{"formula": "orthorhombic Ba2Sc2O5", "sg": "Ima2", "xc": "r²SCAN", "V/N [Å³ per atom]": 16.3}
{"formula": "tetragonal MgSc2SiN4", "sg": "I-42m", "case": "on the lattice of MgGa2SiN4", "xc": "r²SCAN", "hole effective mass (harmonic mean over directions) [m_e]": 2.378, "arithmetic mean of the Voigt and Reuss shear moduli [GPa]": 27.28, "Young's modulus (Voigt–Reuss–Hill average) [GPa]": 78.87, "C11 [GPa]": 317.1, "C12 [GPa]": 239.0}
{"formula": "orthorhombic La2Cu3Si3", "sg": "Amm2", "xc": "r²SCAN", "modulus of rigidity [GPa]": 61.0, "modulus of elasticity [GPa]": 152, "ν": 0.25, "density ρ [g/cm³]": 6.14, "modulus of hydrostatic compression [GPa]": 100, "universal anisotropy index A^U": 0.12}
{"formula": "ordered Hf0.5Zr0.5O2", "sg": "Pc", "case": "La_Hf–Ta_Hf center, an ordered alloy", "xc": "PBE0", "remark": "some electrons of La_Hf–Ta_Hf(-3) may be the host's own; some electrons of La_Hf–Ta_Hf(-4) may be the host's own", "E(3-/4-) - E_VBM [eV]": 5.67}
{"formula": "monoclinic KCaCuCl4", "sg": "P2_1/m", "xc": "r2SCAN+rVV10", "electron effective mass [m_e]": 0.47}
{"formula": "hexagonal Na3Sr3AsSb2", "sg": "P-62m", "case": "on the lattice of Na3Ba3AsSb2", "xc": "PET-OMat-S (machine-learned potential)", "min. optical phonon freq. at Γ (imag. as negative) [cm-1]": 58.25}
{"formula": "Tb3ReO7", "sg": "Amm2", "case": "at 300 K", "xc": "r²SCAN", "κ_L [W/m·K]": 3.0, "lattice thermal conductivity κ_l in the absence of isotopic disorder [W/m·K]": 3.0, "κ_ph with boundary scattering for 100 nm grains [W/m·K]": 2.3, "lattice thermal diffusivity α_L [mm²/s]": 1.2, "constant-volume heat capacity [MJ/(m³ K)]": 2.53, "mode-heat-capacity-weighted average anharmonic linewidth as a percentage of frequency": 3.5}
{"formula": "tetragonal Er2Ge2O7", "case": "Ge on Er's site", "xc": "r2SCAN with HSE06 band edges", "remark": "further charges may be stable", "emission FWHM at 300 K for hole capture in charge state -1 [eV]": 0.69}
{"formula": "monoclinic Np2BrF6", "sg": "C2/m", "xc": "r2SCAN+U", "ΔH_f [eV/atom]": -3.68}
{"formula": "tetragonal Sc2HfGe2", "sg": "P4/mbm", "case": "(100) facet, 14.2 Å film", "xc": "MVS", "WF [eV]": 3.73}
{"formula": "film of YbHg (110) on AlInP2 (100) [zincblende (110)]", "xc": "r2SCAN+rVV10", "shortest interfacial contact distance [angstrom]": 2.71, "dipole-induced potential shift at the interface [eV]": -1.23}
{"formula": "CuAu2Zn3", "sg": "Cmmm", "xc": "r²SCAN", "principal EFG component V_zz at the Cu site [×10²¹ V/m²]": 1.61, "Cu quadrupolar asymmetry parameter η_Q": 0.12, "magnitude of C_Q(Cu) [MHz]": 8.57, "highest pure quadrupole resonance frequency of copper [MHz]": 4.30}